Crystal & Space group & System & Functional & Result \\
\hline
cubic boron arsenide & F-43m & +2.4% biaxial strain parallel to (001) & r2SCAN & me* 0.30 m_0 \\
Cd3HgZn2Se6 & P3m1 & +1.5% biaxial strain in the (0001) plane & PBE & strain energy 2.869 meV atom⁻¹; average in-plane stress (tensile positive) 1.174 GPa \\